DFT results

* MoSeS [P-6m2, No. 187], at 600 K: r2SCAN+rVV10 median speed of heat-carrying phonons along the highest-κ direction 2.8 km/s, median lifetime of the phonons responsible for heat conduction along the easiest heat-flow direction 15 ps
* Mg5ZnO6 [P-6m2], +2% biaxial strain in the (11-20) plane: DFT (r2SCAN) strain perpendicular to the (11-20) plane -2.127 %
* Be2Zn2STe3 [Pmm2, No. 25]: BLYP+D4 B_0 60 GPa
* interstitial Cl at the NiSi0.5Ge0.5(010)/Si0.5Ge0.5(001) interface, 1.62×10¹⁴ per cm²: DFT (r2SCAN) (remark: a lone dopant may differ; an idealized interface; this method failed its lab check) electron Schottky barrier height 0.39 eV, valence-band Schottky barrier 0.21 eV
* TaRuGa [P-62m]: DFT (r2SCAN) main component V_zz of the EFG tensor at Ta 8.38 ×10²¹ V/m², Ta quadrupolar asymmetry parameter η_Q 0.41, Ta quadrupolar coupling constant C_Q (absolute value) 642 MHz, max. NQR freq. (Ta) 135 MHz, main component V_zz of the EFG tensor at Ga 7.18 ×10²¹ V/m², Ga quadrupolar asymmetry parameter η_Q 0.06
* K3NaP2O6F2 [P-3m1], electrons: HSE06 + SOC peak relaxation-time-normalized power factor at room temperature 3.0 ×10¹⁰ W/(m K² s), peak relaxation-time-normalized power factor at 600 K 8.5 ×10¹⁰ W/(m K² s), peak relaxation-time-normalized power factor at 900 K 15 ×10¹⁰ W/(m K² s)
* NaSc2F7 [Cmmm]: DFT (r2SCAN) energy above the convex hull 40 meV per atom, cohesive energy (E_coh) 5.51 eV per atom, mass density 3.01 g/cc
* KCaVCl6 [P-31c, No. 163]: r2SCAN+U+rVV10 absolute difference between majority- and minority-spin VBM energies 1.02 eV, spin splitting between the conduction band edges 1.22 eV
* NiIrCu2 [P4mm, No. 99]: DFT (r2SCAN) absolute value of the spin moment μ_S at the Ni site (SOC included) 0.68 Bohr magnetons, absolute value of the spin moment μ_S at the Ir site (SOC included) 0.60 Bohr magnetons, total spin moment M_spin with spin–orbit coupling (SOC) 1.27 μB per formula unit
* MnAuSi2 [Pmmn, No. 59]: DFT (r2SCAN) cell volume per atom 13.2 Å3/atom
* In8N3As5 [Pmm2, No. 25], In(As) (q = 0) center (site 2 of 3), 32-atom cell, from the pure elements: DFT (r2SCAN) E_f 1.98 eV
* TmZn12 [I4/mmm, No. 139]: DFT (r2SCAN) Drude plasma frequency 6.0 eV, Fermi velocity v_F (rms) 1.09 ×10⁶ m/s, logarithmic average phonon frequency ω_log 12 meV, coupling-weighted RMS phonon energy 15 meV, λ⟨ω²⟩ 65 meV², phonon energy at 50% of the integrated e-ph coupling strength λ 12 meV
* PtAu5Zn6 [Immm]: DFT (r2SCAN) N(E_F) including spin-orbit coupling 0.25 per eV per atom
* indium(101) in contact with Sn-terminated 211 MAX-type zirconium tin carbide (0001): r2SCAN+rVV10 W_sep 1.42 J m⁻², work of adhesion (limited to the metal's work of cohesion) 1.03 J m⁻², equilibrium contact angle 0 deg, equilibrium interface separation d_eq 2.94 Å
* PtSe2O5 [C2/c, No. 15]: r2SCAN+rVV10 mean on-site force constant Φ_ii of Pt 379 N/m, mean on-site force constant Φ_ii of Se 487 N/m, mean on-site force constant Φ_ii of O 242 N/m
* LiMo2(PO4)3 [P-1, No. 2]: r2SCAN+U energy above the convex hull 6 meV per atom, mass density 3.41 g/cc
* Ba4HfRu3O12 [R-3m, No. 166]: DFT (r2SCAN) Ba RMS displacement per axis at 0 K 0.038 Å, Hf RMS displacement per axis at 0 K 0.027 Å, Ru RMS displacement per axis at 0 K 0.030 Å, O RMS displacement per axis at 0 K 0.059 Å
* Cr2Mn [Cmcm, No. 63], -1.6% biaxial strain in the (010) plane: DFT-PBEsol DOS within ~0.2 eV of E_F 1.213 states/eV per atom, E_strained − E_unstrained 8.601 meV per atom, half-trace of the in-plane stress tensor (compression negative) -8.063 GPa
* NiRh4Ge2 [R-3m]: DFT (r2SCAN) (remark: metallic, and in good metals electrons carry most of the heat) B/G ratio 2.41, longitudinal sound velocity 5.59 km/s, transverse speed of sound 2.89 km/s, mean sound velocity v_m 3.23 km/s, T_D 398 K, minimum phonon thermal conductivity 1.1 W m⁻¹ K⁻¹
* Mg2PbAs2 [P63/mmc, No. 194]: r2SCAN+rVV10 B_0 56 GPa
* K2Ag2ZrS4 [C2, No. 5], Zr(Ag) (q = 0) center (site 1 of 2), 36-atom cell: revPBE0 calculated HOMO-LUMO gap 1.778 eV, net spin magnetisation per cell 1 Bohr magnetons, maximum spin magnetic moment on a single atom 0.183 Bohr magnetons
* Y[B(OH)4](SO4)·2H2O [P-1, No. 2]: r2SCAN+rVV10 shifted to the HSE06 gap refractive index (589 nm, 18° from c) 1.56, refractive index for 589 nm light polarised at an angle of 44° to the b-axis 1.57, index of refraction at 36° to the a-axis for a wavelength of 589 nm 1.57
* VTiSi2C4 [P3m1, No. 156], on the lattice of WTiSi2C4: DFT-PBEsol minimum optical phonon frequency ω_min at the Γ point (imaginary modes negative) 91.29 cm⁻¹
* BaPbAl4O8 [Pm, No. 6]: DFT (r2SCAN) B_0 83 GPa